Computed values

At the TPSS level, Ni4GeSi3 in P2_1/m shows a cell volume V of 195.2 Å³ and a number of atoms in the cell of 16. At the r2SCAN+rVV10 level, Bi2Sn2Se2S3 in Pnma shows a cell volume V of 988.6 Å³ and a number of atoms in the cell of 36. At the r2SCAN+rVV10 level, ZnBe2Se3 in C2 shows a cell volume V of 673.2 Å³ and a number of formula units Z of 6. At the r2SCAN+rVV10 level, 1:2 ordered perovskite Ba3MgNb2O9 shows a cell volume V of 203.7 Å³ and a number of atoms in the cell of 15.